crystal  space group  system  method  result
tetragonal Ag₂CoSnS₄  I4̄2m  biaxially strained by -0.8% in the (100) plane  HSE06  unit-cell parameter c 12.05 Å; crystallographic density D_x 4.724 g/cc; nearest-neighbor distance averaged over all atoms 2.406 Å; shortest S–X distance (X in the first shell) 2.345 Å; longest center-to-vertex distance in the S coordination polyhedron 2.554 Å; perpendicular strain ε_⊥ along the (100) normal 1.152 %
tetragonal Sc₂NbZn  P4/mmm  biaxially strained by -1.2% in the (100) plane  r2SCAN  unit-cell parameter c 7.889 Å; crystallographic density D_x 5.362 g/cc; nearest-neighbor distance averaged over all atoms 2.916 Å; shortest Sc–X distance (X in the first shell) 2.871 Å; longest center-to-vertex distance in the Sc coordination polyhedron 3.155 Å; perpendicular strain ε_⊥ along the (100) normal 0.893 %